Calculated properties

Ca8BiIn15O32 (space group R-3m), no spin / r2SCANh / volumetric mass density: 5.72 g cm⁻³
YNiP2 (space group I-4m2) / GGA-PBEsol / average volume per atom: 16.1 Å3/atom
Rh4Ir5 (space group Immm) / r²SCAN / Rh 4d partial density of states at the Fermi level per eV per Rh atom: 0.96 / Ir 5d partial density of states at the Fermi level per eV per Ir atom: 0.86
C4H10N12O8 (space group C2/c) / r2SCAN+rVV10 / electron DOS effective mass: 13 m_e / effective density of states in the conduction band at 300 K: 1.2e+21 per cm³ / energy offset of the second conduction band from the first: 0.00 eV / effective mass of a hole (m*h): 2.5 m_e / DOS effective mass m*_DOS (holes): 3.4 m_e / NV (300 K): 1.6e+20 per cm³
Fm-3m Pd(100) on P4/mmm FePd(001) / r2SCAN+rVV10 / ideal work of separation (W_sep): 5.78 J/m² / minimum interfacial distance: 2.63 angstrom / junction contact potential: 0.751 eV
BaYAuTeSe2 (space group Cmcm) / r2SCAN+rVV10 / ΔE_hull: 96 meV/atom / cohesive energy of the solid: 4.67 eV per atom / volumetric mass density: 6.80 g cm⁻³ / energy of formation including the spin-orbit interaction: -1.621 eV per atom
CaMgRh4 (space group F-43m) / r²SCAN / electric field gradient Vzz at Ca: 0.00 ×10²¹ V/m² / electric field gradient Vzz at Mg: 0.00 ×10²¹ V/m² / electric field gradient Vzz at Rh: 1.69 ×10²¹ V/m² / electric field gradient asymmetry η at the rhodium nucleus: 0.00
amorphous HfAl2O5, interstitial C, mean over sites / r²SCAN (remark: the same calculation in HSE06 failed its lab check; a learned potential made the glass) / trap level Et − Ev (4+/3+): 2.32 eV / trap level Et − Ev (3+/2+): 0.82 eV / trap level Et − Ev (2+/+): 2.76 eV / trap level Et − Ev (+/0): 2.69 eV / acceptor ionization energy (0/-): 2.73 eV / trap level Et − Ev (-/2-): 2.94 eV
Nb6InSb (space group Pm-3), (110) surface, ending in half a plane of InSb over 2 Nb / r²SCAN / outward shift δz of outer Sb atoms with respect to mid-slab: -0.10 angstrom / outward shift δz of outer In atoms with respect to mid-slab: 0.04 angstrom
Pd6B (space group C2/c) / PBEsol+DMFT at 600 K with a fixed double counting / magnetic-ion share of the DMFT DOS at the gap edge where that share is smaller (0 if gapless or if a wide band sets the gap): 0.00 %
BiSbSeTe2 (space group P2/m) / optB88-vdW / incompressibility: 30 GPa
Ti2C (100) on a SiC (100) (F-43m) substrate / r2SCAN+rVV10 / minimum interfacial distance: 1.54 angstrom / interface dipole (ID): -2.23 eV
Sc2V2O7 (001) (space group P-1), top layer ScO, then O, from the bulk band edges / r2SCAN+U / surface ionization energy: 4.74 eV
Li2AgSn (space group F-43m) / PBEsol + SOC / electron-phonon coupling parameter λep: 0.34 / share of the total EPC constant due to the three lowest-frequency phonon branches: 45 % / SC transition temperature (Tc): 0.00 K / anisotropic superconducting transition temperature: 0.00 K / electronic heat capacity coefficient renormalised by electron-phonon coupling: 3.3 mJ/(K² mol of formula units) / density of states at the Fermi level for both spins: 0.26 per eV per atom
Tl2AcBiS4 (space group P2/m) / r2SCAN shifted to the HSE06 gap + SOC / calculated onset energy in excess of the band gap Eg: 0.48 eV / direct absorption edge (α = 10 μm⁻¹): 2.00 eV / direct optical absorption coefficient α at λ = 589 nm: 12 per μm / limiting efficiency of a 0.5-micrometre-thick solar cell based on the direct absorption spectrum: 16.0 %
CaNi2GeAs (space group I4mm) / r²SCAN / unscreened Drude ħω_p: 4.66 eV / smallest eigenvalue of the unscreened plasma frequency tensor: 4.45 eV / first (lowest) plasmon energy: 16.45 eV / αs (opaque sample): 47 % / visible light transmittance of a 10 nm film: 40 % / width of the energy range where the principal components of Re ε differ in sign: 0.00 eV